Calculated properties

r2SCAN+rVV10 gives NaCl-type HoPo a L* of 56, a CIELAB a* of 22, a b* (CIELAB color) of 8 and a chroma in the CIE L*a*b* colour space of 23.
PBE0 gives an Au substitutional on Mg (AuMg) (site 2 of 2) in MgS (space group Pmmn, #59) (1 in every 24 substituted) a calculated largest energy gap near the Fermi level of 2.436 eV, a calculated occupied-unoccupied gap of 1.982 eV, a net spin magnetic moment per cell of 1 μB and a maximum local spin moment of 0.303 μB.
r2SCAN+U and HSE06 predicts that CaO8Sb2V (space group Cmmm, #65) has an electronic part of the relative permittivity (ε_el) of 4.40, an ionic permittivity of 17.5, an index of refraction of 2.10, a birefringence Δn of 0.206, a normal-incidence reflectivity from ε_∞ of 0.126 and a clamped-ion polarisability of 18.0 Å³ per formula unit.
r2SCAN+rVV10 gives glassy P5Te49Se46 (remark: a learned potential made the glass) a mass density of 5.06 g/cm3.